formula & space group & case & functional & fractional four-phonon contribution to the inverse lifetime of heat-carrying phonons at room temperature from Boltzmann transport theory at the r2SCAN level [%] & phonon mean free path at which the normalized cumulative κL reaches 0.5 (BTE with r2SCAN, T = 300 K) [nm] \\
\hline
cubic Al1 Co6 Sc12 & Im-3, #204 & temperature: 300 & DFT-r2SCAN & 4.3 & 39.6 \\